Simulation summary

orthorhombic aluminum monophosphide (No. 55) by r2SCAN → modulus of rigidity 44 GPa, tensile modulus 113 GPa
trigonal Sc3AgZn8 (No. 156) by r2SCAN → modulus of rigidity 50.4 GPa, tensile modulus 128 GPa, Poisson's ratio 0.27, density ρ 6.59 g/cc, bulk modulus 93.9 GPa, elastic anisotropy index Aᵁ 0.18
tetragonal ScNiPt2 (No. 123) by r2SCAN → modulus of rigidity 97.5 GPa, tensile modulus 251 GPa, Poisson's ratio 0.29, density ρ 13.9 g/cc, bulk modulus 198 GPa, elastic anisotropy index Aᵁ 0.33
orthorhombic NbRuIrPt (No. 47) by r2SCAN → modulus of rigidity 190 GPa, tensile modulus 473 GPa, Poisson's ratio 0.24, density ρ 16.2 g/cc, bulk modulus 307 GPa, elastic anisotropy index Aᵁ 0.32
rhombohedral Ba2Nb3WO12 (No. 166) by r2SCAN+U → modulus of rigidity 72.9 GPa, tensile modulus 175 GPa, Poisson's ratio 0.20, density ρ 5.46 g/cc, bulk modulus 96.3 GPa, elastic anisotropy index Aᵁ 0.08
tetragonal AgAu7Sn2Sb2 (No. 139) by r2SCAN → modulus of rigidity 18.5 GPa, tensile modulus 51.7 GPa, Poisson's ratio 0.39, density ρ 12 g/cc, bulk modulus 80.2 GPa, elastic anisotropy index Aᵁ 0.82
tetragonal Ba4As2S (No. 122) by r2SCAN+rVV10 → modulus of rigidity 20.7 GPa, tensile modulus 51.9 GPa, Poisson's ratio 0.25, density ρ 5.14 g/cc, bulk modulus 34.6 GPa, elastic anisotropy index Aᵁ 0.37
monoclinic NiRuS4 (No. 14) by r2SCAN → modulus of rigidity 96.0 GPa, tensile modulus 231 GPa, Poisson's ratio 0.20, density ρ 5.27 g/cc, bulk modulus 130 GPa, elastic anisotropy index Aᵁ 0.31
hexagonal Zr4Al5C7 (No. 194) by r2SCAN+rVV10 → modulus of rigidity 156 GPa, tensile modulus 372 GPa
Ta3Ru (Fm-3m) by r2SCAN → modulus of rigidity 85 GPa, tensile modulus 229 GPa
trigonal ZnHfN2 (No. 156) by r2SCAN → modulus of rigidity 94 GPa, tensile modulus 243 GPa
triclinic Zn15FeHf16O48 (No. 1) by r2SCAN → modulus of rigidity 77 GPa, tensile modulus 205 GPa
MoSi2-type HfPd2 by r2SCAN → modulus of rigidity 43.3 GPa, tensile modulus 120 GPa, Poisson's ratio 0.38, density ρ 12.9 g/cc, bulk modulus 172 GPa, elastic anisotropy index Aᵁ 6.8
HfTiInC (P-3m1) by r2SCAN → modulus of rigidity 102 GPa, tensile modulus 245 GPa, Poisson's ratio 0.20, density ρ 8.97 g/cc, bulk modulus 136 GPa, elastic anisotropy index Aᵁ 0.08
tetragonal Y5ZnTe4 (No. 87) by r2SCAN+rVV10 → modulus of rigidity 36.0 GPa, tensile modulus 90.4 GPa, Poisson's ratio 0.26, density ρ 5.97 g/cc, bulk modulus 61.7 GPa, elastic anisotropy index Aᵁ 1.4
orthorhombic AlTi2V2S8 (No. 44) by r2SCAN → modulus of rigidity 40.7 GPa, tensile modulus 102 GPa, Poisson's ratio 0.26, density ρ 3.27 g/cc, bulk modulus 71.0 GPa, elastic anisotropy index Aᵁ 0.17